Task: estimate the r2SCAN meta-GGA result for CaP2N4 (Cc).
Answer: elastic stiffness C46 -8.4 GPa

Task: estimate the r2SCAN meta-GGA result for Be2 Cl1 P1 (I4̄2d, No. 122).
Answer: volume 16.1 Å^3/atom